- Mg₂BaSi₂ in I4/mmm, tetragonal: HSE06 + spin-orbit coupling undoped Seebeck coefficient with scattering by density of states (300 K) 8 μV/K, undoped Seebeck coefficient with scattering by density of states (600 K) 10 μV/K, undoped Seebeck coefficient with scattering by density of states (900 K) 12 μV/K
- half-Heusler NiErSb: HSE06 hybrid DFT undoped Seebeck coefficient with scattering by density of states (300 K) 624 μV/K, undoped Seebeck coefficient with scattering by density of states (600 K) 322 μV/K, undoped Seebeck coefficient with scattering by density of states (900 K) 216 μV/K
- La2Pt2O7 in Fd-3m: r²SCAN + spin-orbit coupling (remark: The undoped crystal's own electrons and holes change the coefficient by 10 μV/K or more up to 10¹⁹ per cm³ at 900 K, and the second set's often at heavier doping and lower temperature too. Those values, of which some even have their sign reversed, hang on the gap, and on giving electrons and holes the same relaxation time. r2SCAN usually makes a gap too narrow. HSE06 gives these bands a gap of 2.43 eV; The holes are so heavy that they may hop rather than move in bands, which the calculation assumes) undoped Seebeck coefficient with scattering by density of states (600 K) -970 μV/K, undoped Seebeck coefficient with scattering by density of states (900 K) -645 μV/K
- ZnMgSi₂As₄ in I4̄, tetragonal: r²SCAN + spin-orbit coupling undoped Seebeck coefficient with scattering by density of states (900 K) -338 μV/K
- Sn₂Cd₂As₃P in C2, monoclinic: HSE06 + spin-orbit coupling undoped Seebeck coefficient with scattering by density of states (300 K) -835 μV/K, undoped Seebeck coefficient with scattering by density of states (600 K) -405 μV/K, undoped Seebeck coefficient with scattering by density of states (900 K) -257 μV/K
- AgBaAs in P6₃/mmc, hexagonal: HSE06 + spin-orbit coupling undoped Seebeck coefficient with scattering by density of states (600 K) 280 μV/K, undoped Seebeck coefficient with scattering by density of states (900 K) 276 μV/K
- GaInZnTe₂Se₂ in P1, triclinic: r²SCAN + spin-orbit coupling undoped Seebeck coefficient with scattering by density of states (900 K) -763 μV/K
- NiTa₂S₅ in Cmcm, orthorhombic: HSE06 + spin-orbit coupling undoped Seebeck coefficient with scattering by density of states (300 K) 577 μV/K, undoped Seebeck coefficient with scattering by density of states (600 K) 281 μV/K, undoped Seebeck coefficient with scattering by density of states (900 K) 162 μV/K
- Sc₂O₂Se in P6₃/mmc, hexagonal: r²SCAN + spin-orbit coupling undoped Seebeck coefficient with scattering by density of states (900 K) 262 μV/K
- L12 TiPt3 in Pm-3m: r²SCAN + spin-orbit coupling (remark: The undoped crystal's own electrons and holes change the coefficient by 10 μV/K or more up to 10²¹ per cm³ at 300 K, up to 10²¹ at 600 K and up to 10²¹ at 900 K, and the second set's often at heavier doping and lower temperature too. Those values, of which some even have their sign reversed, hang on the overlap, and on giving electrons and holes the same relaxation time. HSE06 gives these bands no gap) undoped Seebeck coefficient with scattering by density of states (300 K) -4 μV/K, undoped Seebeck coefficient with scattering by density of states (600 K) 5 μV/K, undoped Seebeck coefficient with scattering by density of states (900 K) 15 μV/K
- CuBiSF₂ in Cmcm, orthorhombic: r²SCAN + spin-orbit coupling undoped Seebeck coefficient with scattering by density of states (900 K) -867 μV/K
- InS in I4/mmm, tetragonal: HSE06 + spin-orbit coupling undoped Seebeck coefficient with scattering by density of states (300 K) 216 μV/K, undoped Seebeck coefficient with scattering by density of states (600 K) 52 μV/K, undoped Seebeck coefficient with scattering by density of states (900 K) -17 μV/K
- MgAg₂GeTe₄ in I4̄2m, tetragonal: HSE06 + spin-orbit coupling undoped Seebeck coefficient with scattering by density of states (300 K) -931 μV/K, undoped Seebeck coefficient with scattering by density of states (600 K) -461 μV/K, undoped Seebeck coefficient with scattering by density of states (900 K) -279 μV/K
- Cu₂CaF₈ in I422, tetragonal: r²SCAN + spin-orbit coupling (remark: The undoped crystal's own electrons and holes change the coefficient by 10 μV/K or more up to 10¹⁸ per cm³ at 900 K, and the second set's often at heavier doping and lower temperature too. Those values hang on the gap, and on giving electrons and holes the same relaxation time. r2SCAN usually makes a gap too narrow. HSE06 gives these bands a gap of 3.84 eV; The holes are so heavy that they may hop rather than move in bands, which the calculation assumes) undoped Seebeck coefficient with scattering by density of states (900 K) -621 μV/K
- Bi₂LuO₄Cl in P4/mmm, tetragonal: r²SCAN + spin-orbit coupling undoped Seebeck coefficient with scattering by density of states (900 K) -907 μV/K
- AgPS in Pnma: HSE06 + spin-orbit coupling undoped Seebeck coefficient with scattering by density of states (600 K) 476 μV/K, undoped Seebeck coefficient with scattering by density of states (900 K) 245 μV/K